First-principles data

At the r2SCAN meta-GGA level, Sn₂Ba₄F in I4/mmm shows a N(EF) of 0.56 per eV per atom.
According to r2SCAN meta-GGA, Pt₉Ta₂Sc in P4/mmm has a N(EF) of 0.59 per eV per atom.
At the r2SCAN meta-GGA level, Pt₂Pd₃Ca₈ in Cmmm shows a N(EF) of 0.32 per eV per atom.
According to r2SCAN meta-GGA, Rh₂NiMg in P4/mmm has a N(EF) of 0.57 per eV per atom.
According to r2SCAN meta-GGA, Hf3FeC in Cmcm has a N(EF) of 0.64 per eV per atom.
At the r2SCAN meta-GGA level, Al₆Ru₅Ge in Immm shows a N(EF) of 0.19 per eV per atom.
At the r2SCAN meta-GGA level, NiAs-type NbS in P6₃/mmc shows a N(EF) of 0.68 per eV per atom.
At the r2SCAN meta-GGA level, Pd₇MnP₂ in I4/mmm shows a N(EF) of 0.41 per eV per atom.
According to r2SCAN meta-GGA, Au₆Pd₅Sc in Immm has a N(EF) of 0.41 per eV per atom.
At the r2SCAN meta-GGA level, Zn₂AuLa in Cmcm shows a N(EF) of 0.56 per eV per atom.
According to r2SCAN meta-GGA, AgY₂Ge in P2₁/m has a N(EF) of 0.55 per eV per atom.
According to r2SCAN+rVV10, Sn₄AuTe₂Se in P2/m has a N(EF) of 0.31 per eV per atom.
According to r2SCAN+rVV10, AgYbSe₂ in P2₁2₁2₁ has a N(EF) of 0.62 per eV per atom.
According to r2SCAN meta-GGA, ZnPt₄Mn₃ in Pmmm has a N(EF) of 0.16 per eV per atom.
According to r2SCAN meta-GGA, Sc₂NH₂ in P3̄m1 has a N(EF) of 0.30 per eV per atom.
At the r2SCAN meta-GGA level, Rh₄MgCa₂As₃ in P4̄m2 shows a N(EF) of 0.59 per eV per atom.